Computed values

Crystal	Symmetry	Functional	Result
La2ScPt4Sn3	P-4m2	r²SCAN	states at Fermi level with spin-orbit coupling 0.70 per eV per atom
ScRuRhSb	F-43m	r²SCAN	states at Fermi level with spin-orbit coupling 0.40 per eV per atom
SrMg2AuSi	I4mm	r²SCAN	states at Fermi level with spin-orbit coupling 0.37 per eV per atom
Ca3Pa2PuN6	C2/m	r²SCAN	states at Fermi level with spin-orbit coupling 0.47 per eV per atom
Ag6Au3In2	C2/m	r²SCAN	states at Fermi level with spin-orbit coupling 0.28 per eV per atom
Y8GaGe3Te4	R-3m	r2SCAN+rVV10	states at Fermi level with spin-orbit coupling 0.39 per eV per atom
CsCr2SnO8	C2/m	r2SCAN+U	states at Fermi level with spin-orbit coupling 0.24 per eV per atom
TiPt4Zn3	Pmma	r²SCAN	states at Fermi level with spin-orbit coupling 0.28 per eV per atom; cohesive energy with spin-orbit coupling 4.44 eV/atom
Gd2Ru2Ir3B4	Fmmm	r²SCAN	states at Fermi level with spin-orbit coupling 0.49 per eV per atom
Ti6TaPt5	P2/m	r²SCAN	states at Fermi level with spin-orbit coupling 0.66 per eV per atom; cohesive energy with spin-orbit coupling 5.89 eV/atom
BaMg2PtAu	I4mm	r²SCAN	states at Fermi level with spin-orbit coupling 0.40 per eV per atom
FrCoS2	Immm	r2SCAN+rVV10	states at Fermi level with spin-orbit coupling 0.27 per eV per atom
Y8GaTe4Se3	R-3m	r2SCAN+rVV10	states at Fermi level with spin-orbit coupling 0.29 per eV per atom
Y2Pt7Al12	P-6	r²SCAN	states at Fermi level with spin-orbit coupling 0.21 per eV per atom; cohesive energy with spin-orbit coupling 5.21 eV/atom
Mg4RhSn2	Cmmm	r²SCAN	states at Fermi level with spin-orbit coupling 0.28 per eV per atom
Y3SbS2	P-3m1	r²SCAN	states at Fermi level with spin-orbit coupling 0.34 per eV per atom